DFT results

We ran HSE06 on Li2MgI4 (C2/m) and found that its mean distance d_avg of the 6 nearest atoms from the Mg site is 2.952 angstrom.